Calculated properties

HfSiS [I4/mmm] by DFT-PBEsol → unit cell volume 194.9 Å³, number of formula units Z 4
Cu3TaS2Te2 [Cmm2] by DFT-PBEsol → unit cell volume (16 atoms) 361.7 Å³, volume per atom 22.61 Å³
CdSn3Te4 [P4/mmm] by PET-MAD-S 1.6 (machine-learned potential) → volume of the conventional unit cell 250.9 Å³, number of formula units Z 1
Mn2Co3Ge [Cmmm] by DFT-r2SCAN → cell volume (24 atoms) 279.4 Å³, volume per atom 11.64 Å³
Na5PO4Te [P4/nmm] by r²SCAN+D4 → volume of the unit cell 411.2 Å³, number of atoms in the cell 22
KLaTiO4 [P4/nmm] by TPSS → cell volume (14 atoms) 202.0 Å³
LaScO3 [P3m1] by DFT-r2SCAN → unit cell volume 69.44 Å³, number of atoms in the cell 5
BeHg4Se3S2 [Imm2] by DFT-PBEsol → conventional cell volume (Z = 2) 494.4 Å³
NaCaSbO4 [Pnma] by DFT-r2SCAN → unit-cell volume (28 atoms) 353.1 Å³
Ni4BeZn3 [P4/mmm] by DFT-r2SCAN → cell volume V 86.80 Å³, number of atoms in the cell 8
rock-salt TiC [Fm-3m] by DFT-PBE → volume of the conventional unit cell (Z = 4) 81.45 Å³
Sc6AlInN8 [P2] by PET-OMAD-S (machine-learned potential) → unit cell volume (16 atoms) 176.0 Å³, volume per atom 11.00 Å³
ZnSiSb2 [Pna2_1] by DFT-r2SCAN → unit cell volume 439.4 Å³, number of formula units Z 4, volume per atom 27.46 Å³
moncheite (PtTe2) by PET-OMat-S (machine-learned potential) → unit cell volume (Z = 1) 78.20 Å³, volume per atom 26.07 Å³
ScZrRuPt [I-4m2] by N12 → unit-cell volume 137.1 Å³, number of atoms in the cell 8, volume per atom 17.14 Å³
Fr2NbSeCl5 [I4mm] by DFT-PBEsol → conventional cell volume 573.1 Å³, number of atoms in the cell 18, volume per atom 31.84 Å³
AlIn3PAs3 [Cm] by DFT-r2SCAN → volume of the conventional unit cell 339.6 Å³, number of formula units Z 2
RbNa2Li3P2 [R-3m] by DFT-HSE06 → unit cell volume (hexagonal axes) 554.6 Å³, number of formula units Z 3
MnNi3Ga [C2/c] by DFT-r2SCAN → conventional cell volume 232.2 Å³, number of atoms in the cell 20
Sc5PdZn4 [P4/mmm] by PET-OMAD-S (machine-learned potential) → volume of the unit cell (Z = 1) 178.4 Å³
Mg2GeSi2O8 [C2/m] by DFT-PBEsol → unit cell volume 273.4 Å³, number of formula units Z 2
MnPtNi6 [P4/mmm] by DFT-PBEsol → volume of the conventional unit cell (Z = 1) 89.83 Å³
Sn3SeTe2 [C2/m] by DFT-PBEsol → unit cell volume 707.1 Å³, number of atoms in the cell 24, volume per atom 29.46 Å³
NbP [I41md] by SevenNet-l3i5 (machine-learned potential) → unit cell volume 129.0 Å³, number of formula units Z 4